When CrI3 (C2/m) (for T = 600 K) is calculated with r²SCAN+U+rVV10, the lattice thermal conductivity along the a axis within a single 100 nm grain is 1.3 W/(m·K), the b-axis κph within one 100 nm crystallite is 1.3 W/(m·K) and the lattice thermal conductivity along the c axis within a single 100 nm grain is 0.37 W/(m·K).